DFT results

Crystal; Space group; Functional; Result
Mo3Ru5; P-6m2; PET-OMAD-S (machine-learned potential); cell volume V (8 atoms) 112.5 Å³
Nb3Te4; P63/m; r²SCAN+rVV10; "volume of the unit cell (14 atoms) 364.1 Å³; volume per atom 26.01 Å³"
LiLuO2; I41/amd; PBEsol; "volume of the conventional unit cell (Z = 4) 183.6 Å³; volume per atom 11.48 Å³"
Sr2LaAl2Ge4; C2/m; PET-OMAD-S (machine-learned potential); "conventional cell volume 416.4 Å³; number of formula units Z 2"